DFT results

* C2H4Bi4 (Cc): PBEsol+D3 (remark: doubtful: it includes the strain energy of another functional's geometry) formation energy 0.3 eV/atom
* Cs2InH5 (P4/mmm): SevenNet-l3i5 (machine-learned potential) (remark: without LO-TO splitting) highest zone-center phonon 1291 cm-1